r2SCAN predicts that trigonal Ag$_{3}$O [No. 162] has a signed spin polarisation of the current (majority +, minority −) of 0.0 %.

r2SCAN predicts that Sc2Ni2Sn [P4/mbm] has a signed spin polarisation of the current (majority +, minority −) of 0.0 %, a minimum directional plasma frequency of 3.11 eV, a largest plasma energy ħω_p along any direction of 6.03 eV, a product of bulk resistivity and electron mean free path of 12.6 10⁻¹⁶ Ω m², a resistivity × electron MFP, best axis of 7.5 10⁻¹⁶ Ω m² and a ρλ along the worst axis of 19.1 10⁻¹⁶ Ω m².

r2SCAN predicts that tetragonal NaSrNi$_{2}$N$_{2}$ [No. 123] has a signed spin polarisation of the current (majority +, minority −) of 0.0 % and a ħω_p,max − ħω_p,min of 7.07 eV.

r2SCAN gives cubic Ag$_{7}$O$_{8}$ [No. 225] a signed spin polarisation of the current (majority +, minority −) of 0.0 %, a minimum directional plasma frequency of 2.39 eV, a largest plasma energy ħω_p along any direction of 2.39 eV, a product of bulk resistivity and electron mean free path of 23.4 10⁻¹⁶ Ω m², a resistivity × electron MFP, best axis of 23.4 10⁻¹⁶ Ω m² and a ρλ along the worst axis of 23.4 10⁻¹⁶ Ω m².